Simulation summary

- MnPt5Cu2 [I4/mmm]: r2SCAN (remark: metallic, and in good metals electrons carry most of the heat) B/G 2.65, speed of longitudinal sound waves 4.41 km/s, transverse sound velocity 2.21 km/s, average sound velocity 2.48 km/s, T_Debye 305 K, minimum lattice thermal conductivity κ_min 0.84 W m-1 K-1